First-principles data

compound; space group; functional; remark; result
WCoCuAl; P4mm; EAM (force field); doubtful: it relaxed to a cell whose proportions differ from the given one's by over 8%; conventional cell volume (4 atoms) 55.50 Å³
Ti2NS2; P-3m1; r2SCAN; -; "volume of the unit cell 76.40 Å³; number of formula units Z 1"
K3TaNb2B6O18; Pmn21; r2SCAN; -; "volume of the unit cell 811.2 Å³; number of atoms in the cell 60; volume per atom 13.52 Å³"
AgInSO₅; C2/c; r²SCAN-L; -; unit cell volume (32 atoms) 429.9 Å³
Ca₂₃MgSn₄O₃₂; Cmmm; r²SCANh; -; "unit cell volume 1699 Å³; number of atoms in the cell 120; volume per atom 14.16 Å³"
BiInS3; R3m; r²SCAN+D3(BJ); -; "unit cell volume (hexagonal axes) 362.5 Å³; number of formula units Z 3"
Te2O3ClF; P1; SevenNet-0+D3(BJ) (machine-learned potential); -; "unit cell volume 237.6 Å³; number of atoms in the cell 14"
Ta₂S₅; Cmmm; PBE; -; "volume of the unit cell 346.0 Å³; number of atoms in the cell 14; volume per atom 24.71 Å³"
NaAgPbSe₂; P2/c; PBEsol; -; "unit-cell volume (10 atoms) 265.9 Å³; volume per atom 26.59 Å³"
Ta₃Al₂; P4/mbm; r²SCAN+rVV10; -; "unit cell volume 166.4 Å³; number of atoms in the cell 10"
CdBeSi₂N₄; I-4; r2SCAN; -; volume of the unit cell (16 atoms) 161.6 Å³
NaCl-type stannous sulfide; -; r²SCAN+rVV10; -; "cell volume (8 atoms) 193.0 Å³; volume per atom 24.12 Å³"
Au₆In; R-3; PET-OMat-S (machine-learned potential); -; cell volume V (hexagonal axes, Z = 3) 392.3 Å³
ThPd₃Al₂; P6/mmm; r2SCAN; -; "volume of the unit cell 107.8 Å³; number of formula units Z 1; volume per atom 17.97 Å³"
Rb₃Sn₂(SO₄)₂Cl₃; C2/m; r2SCAN; -; "cell volume V (36 atoms) 771.1 Å³; volume per atom 21.42 Å³"
SrPtP₂; P2/m; OFR2; -; "unit cell volume (4 atoms) 85.44 Å³; volume per atom 21.36 Å³"